First-principles data

We ran MACE-MPA-0 (a learned potential that was trained on PBE), at its own relaxed structure and not DFT's on ZrIrSn [P-62c] and found that its volume of the unit cell is 349.9 Å³ and its number of formula units Z is 6.

We ran HSE06+D3 on monoclinic Li₂B₂Se₅ [#15] and found that its unit cell volume (36 atoms) is 623.2 Å³.

We ran PBE on trigonal SnSi₂ [#156] and found that its unit cell volume (Z = 2) is 151.9 Å³.

When tetragonal NiRb₂O₂ [#139] is calculated with HSE06, the conventional cell volume (10 atoms) is 231.8 Å³.